At the r²SCAN level, Hf8C3P2N3 (P-3m1, no. 164) shows an interband ε2 (0.5 eV) of 79, an interband ε2 (0.75 eV) of 48, an interband ε2 (1 eV) of 31, an interband ε2 (1.25 eV) of 26, an interband ε2 (1.5 eV) of 25 and an interband ε2 (2 eV) of 21. According to r²SCAN, TiWIr6 (P4/mmm, no. 123) has an interband ε2 (3 eV) of 39 and an interband ε2 (5 eV) of 11. According to r²SCAN, CaAgAu4 (F-43m) has an interband ε2 (3 eV) of 6.3 and an interband ε2 (5 eV) of 3.6. According to r²SCAN, BiRh2O5 (Pnma) has an interband ε2 (0.5 eV) of 11, an interband ε2 (0.75 eV) of 13, an interband ε2 (1 eV) of 8.0, an interband ε2 (1.25 eV) of 6.0, an interband ε2 (1.5 eV) of 3.8 and an interband ε2 (2 eV) of 3.2.